Simulation summary

[r2SCAN] cubic lithium selenoindate (LiInSe2) (Fd-3m, #227): net moment per formula unit = 0.00 μB